Computed values

NaScS2 (space group #164)
functional: DFT (PBEsol)
static refractive index n(0) averaged over directions: 2.506
refractive index difference n_e − n_o: -0.489